DFT results

According to r2SCAN meta-GGA, tetragonal AgAcF4 (space group P4/mmm, tetragonal) has an energy above the hull (EAH) of 84 meV atom⁻¹, a cohesive energy of 5.01 eV atom⁻¹, a D_calc of 6.71 g/cm³ and a formation enthalpy with spin-orbit coupling of -3.348 eV atom⁻¹.
At the r²SCAN+rVV10 level, monoclinic PaIBr3 (space group C2/m, monoclinic) shows an energy above the hull (EAH) of 62 meV atom⁻¹, a cohesive energy of 4.04 eV atom⁻¹, a D_calc of 5.18 g/cm³ and a formation enthalpy with spin-orbit coupling of -1.477 eV atom⁻¹.
According to r2SCAN meta-GGA, NaIn(SeO4)2 (space group C2/m) has an energy above the hull (EAH) of 0.0 meV atom⁻¹, a cohesive energy of 3.78 eV atom⁻¹ and a D_calc of 4.12 g/cm³.
According to r²SCAN+U, rhombohedral PuBaF6 (space group R-3m, rhombohedral) has an energy above the hull (EAH) of 108 meV atom⁻¹ and a D_calc of 3.82 g/cm³.
At the r²SCAN+U level, PuVF6 (space group P-1) shows an energy above the hull (EAH) of 68 meV atom⁻¹, a D_calc of 6.16 g/cm³ and a formation enthalpy with spin-orbit coupling of -3.614 eV atom⁻¹.
At the r2SCAN meta-GGA level, Y6AgSi2S14 (space group P1) shows an energy above the hull (EAH) of 20 meV atom⁻¹, a cohesive energy of 5.17 eV atom⁻¹ and a D_calc of 3.96 g/cm³.
According to r²SCAN+rVV10, monoclinic ordered Cs0.5Rb0.5BeBr3 (space group C2/c, monoclinic) has an energy above the hull (EAH) of 71 meV atom⁻¹, a cohesive energy of 3.31 eV atom⁻¹ and a D_calc of 3.22 g/cm³.
At the r2SCAN meta-GGA level, CuCo4InSe8 (space group F-43m) shows an energy above the hull (EAH) of 29 meV atom⁻¹, a cohesive energy of 3.63 eV atom⁻¹ and a D_calc of 6.52 g/cm³.